{"compound": "CuO10P2Ti2", "space_group": "P21/c", "system": "(001) surface, Ti-terminated, with O beneath, from the bulk band edges", "method": "DFT (r2SCAN)", "surface electron affinity [eV]": 4.04}
{"compound": "CoCr4NiS8", "space_group": "F-43m", "system": "(110) surface, NiCoCr2S4-terminated, with 2 S beneath, from the bulk band edges", "method": "DFT (r2SCAN)", "surface electron affinity [eV]": 5.42}
{"compound": "S2Zr", "system": "Se_S defect in a sheet, doped with 3.12% selenium", "method": "MS0", "remark": "doubtful: the result may have an error that comes from the set-up or the analysis", "electron affinity [eV]": 5.11}
{"compound": "GaHo3S6", "space_group": "Cmc21", "system": "(110) surface, S-terminated, with Ho, S and S beneath, from the bulk band edges", "method": "hybrid DFT (HSE06)", "remark": "4f levels left out", "surface electron affinity [eV]": 3.37}
{"compound": "CaFe2O(BO3)2", "space_group": "R32", "system": "(10-11) surface, ending in half a plane of CaO2 over OB, Fe, O, O, O, Fe, OB and CaO2, from the bulk band edges", "method": "r2SCAN+U", "surface electron affinity [eV]": 2.58}
{"compound": "Na4UO5", "space_group": "I4/m", "system": "(001) surface, 9.2 Å film", "method": "vdW-DF-cx", "surface electron affinity [eV]": 2.06}
{"compound": "Ba4B2ON4", "space_group": "Cmce", "system": "(310) surface, ending in N over Ba, from the bulk band edges", "method": "DFT (r2SCAN)", "surface electron affinity [eV]": -0.65}
{"compound": "Gd4GeO8", "space_group": "Pnma", "system": "(110) surface, Gd-terminated, with O, O, O, 2 O, Gd, GdO, Ge, GdO, O, O, GdO, Ge, GdO, Gd, 2 O, O, O, O, Gd, Gd, O, O, O, 2 O and Gd beneath, from the bulk band edges", "method": "hybrid DFT (HSE06)", "surface electron affinity [eV]": 0.16}
{"compound": "CuK2N6O12Sr", "space_group": "Fmmm", "system": "(100) surface, N-terminated, with K2O4 beneath, from the bulk band edges", "method": "hybrid DFT (HSE06)", "surface electron affinity [eV]": 3.47}
{"compound": "BeCdGe2P4", "space_group": "I-4", "system": "(001) surface, terminated by half a layer of P, with CdGe beneath, from the bulk band edges", "method": "DFT (r2SCAN)", "surface electron affinity [eV]": 4.25}
{"compound": "antiperovskite Ca3OPb", "system": "(111) surface, terminated by half a layer of O, with Ca3Pb beneath, from the bulk band edges", "method": "hybrid DFT (HSE06)", "surface electron affinity [eV]": 3.16}
{"compound": "ordered Mg0.2Cd0.4Hg0.4S", "space_group": "Imm2", "system": "(100) surface, 4.1 Å thick film", "method": "DFT (r2SCAN)", "surface electron affinity [eV]": 4.02}